Computed values

Q: What does r²SCAN+rVV10 give for Y8Bi3Te4Se in R-3m, rhombohedral?
A: The colour CIELAB (L*) is 61, the colour CIELAB (a*) is -2, the colour CIELAB (b*) is -2 and the colour CIELAB (C*) is 3.

Q: What does r²SCAN give for BaPdGe2 in R-3m, rhombohedral?
A: The elastic constant (C11) is 117 GPa, the elastic constant (C12) is 63.8 GPa, the elastic constant (C13) is 40.8 GPa, the elastic constant (C33) is 91.4 GPa, the elastic constant (C44) is 37.2 GPa and the elastic constant (C14) is 25.0 GPa.

Task: estimate the r²SCAN result for Ti3Pd4P4 in Pm, monoclinic.
Answer: bulk modulus 156 GPa

Q: What does vdW-DF-cx give for CsNaH2I4 in I422, tetragonal (remark: without LO-TO splitting)?
A: The highest zone-center phonon frequency is 947 cm-1.

Q: What does GGA-PBEsol give for LiIrSe2 in P-3m1, trigonal?
A: The hole mass (harmonic mean over directions) is 0.589 m_e, the shear modulus (Hill average) is 40.63 GPa, the Young's modulus (Hill average) is 101.4 GPa, the elastic constant C11 is 173.3 GPa and the elastic constant C12 is 58.29 GPa.

Task: estimate the r²SCAN result for CaBiO2At in I4mm, tetragonal.
Answer: quadrupole coupling size (Bi) 166 MHz, highest NQR line (Bi) 27.7 MHz, field gradient Vzz (O) 7.89 ×10²¹ V/m², field gradient's asymmetry (O) 0.71, quadrupole coupling size (O) 4.88 MHz and highest NQR line (O) 1.36 MHz

Task: estimate the r²SCAN result for Ni6CuGa5 in Cmmm.
Answer: mean Bader charge (Ni) -0.30 e, mean Bader charge (Cu) 0.02 e and mean Bader charge (Ga) 0.35 e

Q: What does r²SCAN give for Ti2Ge3Si in C2221, orthorhombic?
A: The states at the Fermi level per eV per atom of its element (Ti 3d) is 0.74, the states at the Fermi level per eV per atom of its element (Ge 4s) is 0.015, the states at the Fermi level per eV per atom of its element (Ge 4p) is 0.13 and the states at the Fermi level per eV per atom of its element (Si 3p) is 0.12.